crystal & symmetry & functional & remark & result \\
\hline
KS$_{3}$Ta & R3m & PET-MAD-S 1.6 (machine-learned potential) & - & cell volume V (hexagonal axes, 15 atoms) 346.1 Å³ \\
In2GaAlP4 & Pm & PET-OMAD-S (machine-learned potential) & - & unit cell volume 181.7 Å³; number of atoms in the cell 8 \\
SSeTi & Cc & r²SCAN & - & unit-cell volume 330.4 Å³; number of atoms in the cell 12; volume per atom 27.54 Å³ \\
CGeO$_{4}$ & I$\bar{4}$ & GGA-PBEsol & - & unit cell volume 132.2 Å³; number of formula units Z 2 \\
CaAgBi & Pnma & r2SCAN+rVV10 & - & unit cell volume (12 atoms) 313.3 Å³; volume per atom 26.11 Å³ \\
TaF4 & I4/mmm & rVV10 & doubtful: it relaxed to a cell whose proportions differ from the given one's by over 8% & volume of the conventional unit cell 132.5 Å³; number of atoms in the cell 10 \\
O$_{4}$V$_{3}$ & C2/c & r2SCAN+U & - & volume of the conventional unit cell 609.8 Å³; number of atoms in the cell 56 \\
CuHg2InTeS3 & P1 & HISS+SOC & - & volume of the unit cell 201.0 Å³; number of atoms in the cell 8 \\
SnTe & Pm-3m & r²SCAN & - & cell volume (Z = 1) 58.73 Å³; volume per atom 29.36 Å³ \\
AgW$_{5}$ & Cmmm & r²SCAN & - & unit cell volume (Z = 2) 194.1 Å³ \\
chalcopyrite As$_{2}$SiZn & - & LDA & - & conventional cell volume (16 atoms) 334.3 Å³; volume per atom 20.89 Å³ \\
AlCeCu$_{3}$Ga & P2/m & PET-OMat-S (machine-learned potential) & - & cell volume V (Z = 1) 97.79 Å³ \\
SnReO$_{3}$ & R$\bar{3}$, #148 & r2SCAN+rVV10 & - & volume of the conventional unit cell (hexagonal axes) 429.6 Å³; number of atoms in the cell 30 \\
Pu(OH)2Cl & P21/m & r2SCAN+U & - & unit cell volume (Z = 2) 152.5 Å³ \\
MgZr3O & Pm-3m & GGA-PBEsol & - & unit-cell volume 89.05 Å³; number of atoms in the cell 5 \\
ClHMnO & Pnma & r2SCAN+U+rVV10 & - & unit cell volume 224.8 Å³; number of formula units Z 4 \\